DFT (LDA) gives rhombohedral Cs2K2ZnSb2 (#166) an elastic-constant Debye temperature T_D of 134.6 K.
DFT (r2SCAN) predicts that the (11-20) surface of BaAu5 (P6/mmm) has a surface energy γ of 0.77 J/m^2.
revPBE+D3 gives rutile zinc(II) fluoride (#136) a lattice constant a of 4.779 Å and a c lattice constant of 3.191 Å. In the lab, it shows a = 4.73, c = 3.146 Å (tetragonal).
DFT (r2SCAN) predicts that tetragonal Ca2AuAl7 (#115) has an average imaginary part of the interband relative permittivity (800–2500 nm) of 33.
DFT (r2SCAN) predicts that a (100)-oriented zinc-blende copper monobromide surface has a surface energy γ of 0.12 J/m^2.
DFT (PBEsol) predicts that a (100)-oriented tetragonal CsPbCl2Br surface (#127) (film thickness 7.7 Å) has a surface energy γ of 0.12 J/m^2.
DFT (r2SCAN) predicts that Ni3Pd3Ge2Si (P-62m) has a ρλ product along the least favorable axis of 19.8 ×10⁻¹⁶ Ω m².
HSE06 + spin-orbit coupling predicts that electrons in SrSc2S4 (Pnma) has a (PF/τ)_max (300 K) of 4.0 ×10¹⁰ W/(m K² s), a (PF/τ)_max (600 K) of 11 ×10¹⁰ W/(m K² s) and a (PF/τ)_max (900 K) of 19 ×10¹⁰ W/(m K² s).
r2SCAN+rVV10 predicts that rhombohedral K3PbNp3S8 (#166) has a principal EFG component V_zz at the K site of -1.17 ×10²¹ V/m², a potassium electric field gradient (EFG) asymmetry parameter of 0.96, an absolute value of eQV_zz/h at the potassium nucleus of 1.71 MHz, a K NQR frequency ν_NQR (highest line) of 0.977 MHz, a principal EFG component V_zz at the Pb site of 0.08 ×10²¹ V/m² and a lead electric field gradient (EFG) asymmetry parameter of 0.00.
DFT (PBEsol) gives trigonal Ba3HfMn2O9 (#164) a net spin moment of 0.00 μ_B/atom.
r2SCAN+rVV10 predicts that orthorhombic CuInTeS (#24) has a r2SCAN Boltzmann-transport lattice thermal conductivity κ_l along the best-conducting direction at 300 K of 6.07 W/m-K.
DFT (PBEsol) predicts that CrNi5 (P4/mmm) has a softest optical mode frequency at q = 0 (negative if unstable) of 115.2 1/cm.
r2SCAN + spin-orbit coupling gives orthorhombic Cu2CdSiTe2Se2 (#42) (remark: The undoped crystal's own electrons and holes change the coefficient by 10 μV/K or more up to 10¹⁸ per cm³ at 600 K and up to 10¹⁹ at 900 K, and the second set's often at heavier doping and lower temperature too. Those values, of which some even have their sign reversed, hang on the gap, and on giving electrons and holes the same relaxation time. r2SCAN usually makes a gap too narrow. HSE06 gives these bands a gap of 1.08 eV) an intrinsic conductivity normalised by the relaxation time τ at 300 K of 4.2e-05 ×10¹⁸ per Ω m s, an intrinsic conductivity normalised by the relaxation time τ at 600 K of 0.023 ×10¹⁸ per Ω m s and an intrinsic conductivity normalised by the relaxation time τ at 900 K of 0.26 ×10¹⁸ per Ω m s.
OFR2 predicts that Ti4InMgC2 (P-6m2) has a near-Fermi-level density of states (DOS, window half-width ≈ 0.2 eV) of 0.575 states/eV per atom.
DFT (r2SCAN) gives orthorhombic MnFeB (#62) a mean atomic volume of 9.5 Å^3/atom.
TASK predicts that trigonal K3H2F (#164) has a theoretical smallest valence-to-conduction band gap at the same k-point of 6.763 eV.
MACE-MPA-0 (machine-learned potential) predicts that ZrTaNb2 (Fm-3m) has a softest optical mode frequency at q = 0 (negative if unstable) of 64.40 1/cm.
r2SCAN+rVV10 predicts that a LaCu2(0001)/Li3N(10-10) junction has a shortest interatomic distance across the interface of 1.91 Å and an interfacial dipole energy of 1.95 eV.
DFT (r2SCAN) gives monoclinic RhAsP (#14) (temperature: 300 K) a frequency at 50% cumulative lattice thermal conductivity of 91 1/cm and a frequency at 90% cumulative lattice thermal conductivity of 162 1/cm.
DFT (PBEsol) predicts that orthorhombic Ta3NbW4 (#65) has an elastic-constant Debye temperature T_D of 272.6 K.
rVV10 predicts that trigonal AlSnSe3 (#162) has an elastic stiffness coefficient c11 of 97.20 GPa, an elastic stiffness coefficient c12 of 34.08 GPa, an elastic stiffness coefficient c13 of 11.39 GPa, an elastic stiffness coefficient c33 of 33.65 GPa and an elastic stiffness coefficient c44 of 0.31 GPa.
hybrid DFT (HSE06) gives orthorhombic Si2CSn (#42) (remark: doubtful) an electron effective mass of 0.19 m_e.
r2SCAN+U gives orthorhombic Ca2LaMn2O7 (#63) a volume scaling exponent of the magnetic moment of 0.36 and a hydrostatic bulk modulus of 161 GPa.
DFT (PBEsol) gives tetragonal BaMgAsF (#129) a mean atomic volume of 22.5 Å^3/atom.